Computed values

| compound | symmetry | system | method | 50% quantile of the κ_L-weighted phonon frequency distribution for a 100 nm grain size [cm⁻¹] | 90% quantile of the κ_L-weighted phonon frequency distribution for a 100 nm grain size [cm⁻¹] |
|---|---|---|---|---|---|
| Sr2ZnAs2 | Ibam | at 600 K | r2SCAN+rVV10 | 51 | 130 |
| CoSbS3 | Pnma | at T = 300 K | r²SCAN | 105 | 194 |
| GdNaO2 | I4_1/amd | at T = 600 K | r²SCAN | 80 | 316 |
| SmCuS2 | P21/c | at 300 K | r²SCAN | 44 | 130 |
| Y6NiSi2S14 | P3 | at 300 K | r²SCAN | 51 | 116 |
| BeNa2B2O5 | C2/c | at T = 300 K | r²SCAN | 95 | 423 |
| Ir2Ag3LiO6 | C2/m | at T = 300 K | r²SCAN | 63 | 175 |
| Sc2CdS4 thiospinel | - | at T = 300 K | r²SCAN | 61 | 178 |
| BiAuO2 | P21/m | at 600 K | r2SCAN+rVV10 | 41 | 225 |
| PbTiO3 | P21/m | at 300 K | r²SCAN | 74 | 490 |
| MgSr2P2 | Cmc2_1 | at T = 600 K | r2SCAN+rVV10 | 55 | 197 |
| CuBa2F6 | Cmce | at T = 300 K | r²SCAN | 54 | 260 |
| NaC2O2 | P2_1/c | at T = 300 K | r²SCAN | 61 | 147 |
| Ba5V3O12Cl | P63/m | at 300 K | r²SCAN | 41 | 130 |
| Cr4GaSe8 | F-43m | at T = 600 K | r²SCAN | 48 | 109 |
| manganese disulfide | P-3m1 | at T = 600 K | r2SCAN+rVV10 | 113 | 183 |